Calculated properties

r2SCAN meta-GGA gives TiNiPdZn (I4̄m2, #119) a permittivity at 633 nm (ε1) of 8.2 and a permittivity at 633 nm (ε2) of 25. r2SCAN meta-GGA predicts that CoPtAl₂ (P4/mmm, #123) has a permittivity at 633 nm (ε1) of 0.48 and a permittivity at 633 nm (ε2) of 9.5.